Simulation summary

formula & symmetry & system & method & result \\
\hline
Lu5Ir4Si10 & P4/mbm & - & DFT (r2SCAN) & volume per atom 17 Å³/atom \\
Ta$_{3}$ZrVN$_{5}$ & P3m1 & on the lattice of Ta3NbVN5 & DFT (r2SCAN) & DOS within ~0.2 eV of E$_{F}$ 0.208 states/eV per atom \\
monoclinic OsICl6 & No. 12 & - & r2SCAN+rVV10 & largest sphere-integrated spin magnetisation 1.45 μ_B \\
ThPaV$_{2}$O$_{8}$ & I-4 & - & r2SCAN+U shifted to the HSE06 gap & long-wavelength index of refraction 2.28; high-frequency dielectric constant 5.18; refractive index at a wavelength of 589 nm 2.47; Δn (long-wavelength limit) 0.038; double refraction for 589 nm light 0.036; absorption threshold for vertical transitions at α = 1 μm⁻¹ 2.31 eV \\